Simulation summary

Task: estimate the r²SCAN result for neutral P(Cu) (4-fold site) in Zr2Cu2P3 (P-1) (calculated in a cell of 28 atoms).
Answer: density of electronic states g(E) within roughly 0.4 eV on either side of the Fermi level 0.322 states/eV per atom

Task: estimate the r²SCAN+rVV10 result for Rb2PuCl5 (Pnma).
Answer: bulk-to-shear modulus ratio 1.86, longitudinal wave speed c_L 3.00 km s⁻¹, transverse elastic wave velocity v_t 1.68 km s⁻¹, mean sound velocity v_m 1.87 km s⁻¹, Debye temperature T_D 181 K and κ_L,min 0.38 W/mK

Task: estimate the rSCAN result for K2AgIrCl6 (P-3m1) (uniaxially strained by -0.5% along [1-100]).
Answer: calculated band gap E_g 2.3 eV

Q: What does r²SCAN give for BaTi(AsO4)2 (C2/m)?
A: The dimensionless Fröhlich coupling strength for electrons is 5.23, the electron polaron stabilization energy is 319 meV and the average ħω_LO is 57 meV.

Q: What does r²SCAN+rVV10 give for Li2Pb3Cl8 (C2/m)?
A: The formation energy relative to the convex hull is 86 meV per atom, the E_coh is 3.35 eV/atom, the volumetric mass density is 4.23 g/cm3 and the E_form (SOC) is -1.509 eV/atom.

Q: What does rev-vdW-DF2 give for ZnSbAs (P3m1) (keeping the HgSbAs lattice) (remark: without LO-TO splitting)?
A: The highest Γ-point phonon frequency is 164 cm⁻¹.

Task: estimate the r²SCAN result for BaSrAu3 (Cmcm).
Answer: shortest Au–Au distance 2.79 Å, shortest Sr–Au bond length 3.19 Å and shortest Ba–Au bond length 3.45 Å

Q: What does r²SCAN+rVV10 give for KIrTe2 (R-3m)?
A: The E_f is -0.6 eV/atom.